{"formula": "C₇H₇N₅S", "sg": "C2/c", "xc": "r2SCAN+rVV10", "cell volume V (Z = 8) [Å³]": 1614}
{"formula": "Na6CdSn2", "sg": "C2/m", "xc": "GGA-PBEsol", "cell volume V [Å³]": 511.9, "number of atoms in the cell": 18}
{"formula": "thallium copper sulfide (TlCu₃S₂)", "sg": "C2/m", "xc": "DFT-LDA", "cell volume V (Z = 4) [Å³]": 399.2, "volume per atom [Å³]": 16.63}
{"formula": "mercury titanium iodide (HgTi₂I₆)", "sg": "C2/m", "xc": "r2SCAN+U+rVV10", "cell volume V (Z = 2) [Å³]": 756.9, "volume per atom [Å³]": 42.05}